* HgCd5S4Te2 (P1): PET-MAD-S 1.6 (machine-learned potential) K_0 50 GPa
* Rb6SbO5Cl (F-43m): r2SCAN+rVV10 ΔH_f -1.6 eV atom⁻¹